Simulation summary

At the r2SCAN meta-GGA level, orthorhombic Ti2CoPtNi2Zn2 [C222] shows a mean nearest-neighbour (NN) distance of cobalt for a coordination number of 12 of 2.616 Å.